First-principles data

According to PET-MAD, harmonic, on a structure that the potential relaxed and DFT didn't, hexagonal Sn2Zn5Pt3 (P63/mmc) has a ratio of the lowest phonon gap's upper edge to its lower (1 if there is no gap) by a learned potential of 1, a zero-point energy by a learned potential of 23.0 meV per atom and a vibrational entropy at 298 K by a learned potential of 410 J/(mol K).
According to DFT-r2SCAN, β1-trinickel silicide (Ni3Si) has an energy above hull of 0.0 meV/atom, a cohesive energy of 5.09 eV/atom, a states at Fermi level of 0.51 per eV per atom, an unenhanced Sommerfeld coefficient of 4.80 mJ/(mol K²) and a density of 8.15 g/cm³. In experiments on it, the density is 7.87 g/cm³ (cubic, calculated from X-ray lattice constants).
According to DFT-r2SCAN, tetragonal GaZn2Rh4Si (P4/mmm) has an energy above hull of 0.0 meV/atom, a cohesive energy of 4.74 eV/atom, a states at Fermi level of 0.17 per eV per atom, an unenhanced Sommerfeld coefficient of 3.28 mJ/(mol K²) and a density of 10.19 g/cm³.
At the DFT-r2SCAN level, orthorhombic Ga3PtSr (Cmcm) shows an energy above hull of 0.0 meV/atom, a cohesive energy of 3.96 eV/atom, a states at Fermi level of 0.26 per eV per atom, an unenhanced Sommerfeld coefficient of 3.05 mJ/(mol K²), a density of 8.12 g/cm³ and a formation energy with spin-orbit coupling of -0.749 eV/atom.
At the DFT-r2SCAN level, tetragonal Sn4CuPt3La2 (P-4m2) shows an energy above hull of 13 meV/atom, a cohesive energy of 5.06 eV/atom, a states at Fermi level of 0.41 per eV per atom, an unenhanced Sommerfeld coefficient of 9.7 mJ/(mol K²), a density of 10.36 g/cm³ and a formation energy with spin-orbit coupling of -0.862 eV/atom.
According to DFT-r2SCAN, post-perovskite RhCaO3 has an energy above hull of 0.0 meV/atom, a cohesive energy of 5.13 eV/atom, a states at Fermi level of 0.29 per eV per atom, an unenhanced Sommerfeld coefficient of 3.45 mJ/(mol K²) and a density of 5.72 g/cm³.
At the PBEsol+DMFT level, La4Ni4As2SbP (Imm2) shows an electronic heat capacity coefficient γ of 13.42 mJ/(mol K²).
At the DFT-r2SCAN level, tetragonal AmCuOTe (P4/nmm) shows an energy above hull of 10 meV/atom, a cohesive energy of 4.54 eV/atom, a states at Fermi level of 0.53 per eV per atom, an unenhanced Sommerfeld coefficient of 5.04 mJ/(mol K²), a density of 9.49 g/cm³ and a formation energy with spin-orbit coupling of -1.758 eV/atom.
According to DFT-r2SCAN, cubic HfPd3 (Pm-3m) has a mean linear thermal expansion coefficient at 300 K of 9.663 10⁻⁶/K, a mean Grüneisen parameter at 300 K of 2.282, a heat capacity at constant pressure at 300 K of 98.20 J/(mol K) and an entropy at 298.15 K of 145.84 J/(mol K).
At the PET-OMAD-S (machine-learned potential) level, B4 magnesium monosulfide (MgS) (wurtzite-type initial configuration) shows a lowest optical phonon at the zone centre (negative if imaginary) of 79.17 cm⁻¹, a mean linear thermal expansion coefficient at 300 K of 7.718 10⁻⁶/K, a mean Grüneisen parameter at 300 K of 0.782, a heat capacity at constant pressure at 300 K of 44.32 J/(mol K) and an entropy at 298.15 K of 53.60 J/(mol K). As measured, MgS (Fm-3m) has a heat capacity of 45.6 J/(mol K) (298 K) and a standard entropy of 12.03 cal/(mol K) (298 K). As measured, MgS (cubic, Fm-3m) has a linear thermal expansion coefficient of 14.6 10⁻⁶/K.
According to PET-OMAD-S (machine-learned potential), Ti3SnO8 (C222) has a mean linear thermal expansion coefficient at 300 K of 3.632 10⁻⁶/K, a mean Grüneisen parameter at 300 K of 0.716, a heat capacity at constant pressure at 300 K of 226.3 J/(mol K) and an entropy at 298.15 K of 216.7 J/(mol K).
At the r²SCAN+U level, monoclinic BaNiSe2O6 (C2/c) shows a vibrational entropy (50 K) of 31 J/(mol K), a vibrational entropy (100 K) of 86 J/(mol K), a vibrational entropy (200 K) of 179 J/(mol K), a vibrational entropy (298 K) of 250 J/(mol K), a vibrational entropy (600 K) of 400 J/(mol K) and a vibrational entropy (1000 K) of 521 J/(mol K).